Crystal & Space group & Functional & net spin moment μS from a spin-orbit calculation [μB per formula unit] \\
\hline
Ba₂O₂Sb₃Sr₅ & #139 & r2SCAN+rVV10 & 0.74 \\
lead manganese sulfide PbMn₄S₈ & #166 & r2SCAN meta-GGA & 13.97 \\
Ni₁₂CuSn₃ intermetallic & #123 & r2SCAN meta-GGA & 2.87 \\
nickel platinum oxide Ni₄Pt₂O₉ & #165 & r2SCAN+U & 6.04 \\